Computed values

- sulvanite-type Cu3VTe4 (P-43m): r²SCAN+rVV10 magnetization M 0.00 Bohr magnetons per atom
- cubic Ga<sub>2</sub>MnO<sub>4</sub> (No. 227): r²SCAN+U magnetization M 0.00 Bohr magnetons per atom
- hexagonal close-packed Lu: optB86b-vdW magnetization M 0.00 Bohr magnetons per atom
- hexagonal GaMnTi (No. 194): r²SCAN magnetization M 0.70 Bohr magnetons per atom